First-principles data

Within PBEsol, Li<sub>3</sub>PS<sub>4</sub> (#215) is found to have a cell volume of 211.1 Å³ and a number of formula units Z of 1.